First-principles data

crystal & symmetry & method & result \\
\hline
rhombohedral BCd$_2$Cl$_2$CsO$_3$ & R32 & DFT-r2SCAN & conventional cell volume (hexagonal axes) 732.0 Å³; number of formula units Z 3 \\
hexagonal MoPtSe$_2$Te$_2$ & P$\bar{6}$m2 & rev-vdW-DF2 & cell volume V 137.6 Å³; number of formula units Z 1 \\